DFT results

MoSi2-type CuHf2
functional: r²SCAN
density: 12.56 g/cm³
formation energy with respect to competing phases: -41 meV/atom
E_coh: 5.69 eV atom⁻¹
electronic density of states at the Fermi level N(E_F): 0.47 per eV per atom